Computed values

| compound | space group | functional | result |
|---|---|---|---|
| rhombohedral AuF6Rh | R-3, No. 148 | DFT (r2SCAN) | nearest neighbours (Rh–F) 1.95 Å; nearest neighbours (Au–F) 2.17 Å |
| Sc3Ni4Ge2Si2 | Immm | DFT (r2SCAN) | nearest neighbours (Ni–Si) 2.34 Å; nearest neighbours (Ni–Ge) 2.42 Å; nearest neighbours (Sc–Si) 2.74 Å; nearest neighbours (Sc–Ge) 2.75 Å |